Calculated properties

According to DFT (r2SCAN), monoclinic Co19Si8B4 [C2, monoclinic] has a magnetization of 0.61 T and a degree of spin polarisation at the Fermi energy of -5 %. At the DFT (r2SCAN) level, cubic Ba6Sr2RhAu [Fm-3m, cubic] shows a CIELAB lightness of 76, an a* value of 3, a yellowness (b*) of 3 and a C*ab of 5.